crystal; space group; method; remark; κL along the c axis at 300 K [W m-1 K-1]
CuGa2AsSe2; I-4m2; PBEsol; doubtful; 8.467